According to optB88-vdW, K2Hg(CN)4 (space group Fd-3m) has a unit-cell volume of 2080 Å³ and a number of atoms in the cell of 88.

According to LDA, TiAg (space group Pm-3m) has a unit-cell volume (Z = 1) of 32.81 Å³.

At the r²SCAN+rVV10 level, Sc4AlN5 (space group C2/m) shows a unit-cell volume of 214.8 Å³ and a number of formula units Z of 2.

According to revPBE+D3, rock-salt YbTe has a unit-cell volume of 233.0 Å³ and a number of atoms in the cell of 8.

At the GGA-PBEsol level, MgAu2Sn (space group Fm-3m) shows a unit-cell volume of 304.7 Å³ and a number of formula units Z of 4.

According to SCAN, Li3Sc(BO3)2 (space group P2_1/c) has a unit-cell volume of 228.5 Å³ and a number of formula units Z of 2.

According to revPBE+D3, CsInTe2 (space group C2/c) (remark: it relaxed far from the starting structure) has a unit-cell volume (Z = 16) of 2700 Å³.

According to GGA-PBEsol, Mn2SSe (space group R-3m) (remark: not the ground state) has a unit-cell volume (hexagonal axes) of 195.5 Å³ and a number of formula units Z of 3.

According to MACE-MPA-0 (machine-learned potential), hcp Ru (space group P6_3/mmc) has a unit-cell volume of 27.73 Å³ and a number of atoms in the cell of 2.

According to GGA-PBEsol, Sc2Te3 (space group C2/c) has a unit-cell volume of 573.0 Å³ and a number of formula units Z of 4.

At the r²SCAN level, Be2Al2Si2P3N3 (space group P1) shows a unit-cell volume (12 atoms) of 152.0 Å³.

According to LAK, Ca2SnSb (space group Amm2) has a unit-cell volume (8 atoms) of 247.4 Å³.